First-principles data

hexagonal AuSrP (#194) was studied in DFT-HSE06, where its unit-cell volume (6 atoms) equals 138.8 Å³ and its volume per atom equals 23.13 Å³.

rhombohedral PdCo3Si4 (#146) was studied in DFT-PBEsol, where its unit cell volume (hexagonal axes) equals 272.8 Å³ and its number of atoms in the cell equals 24.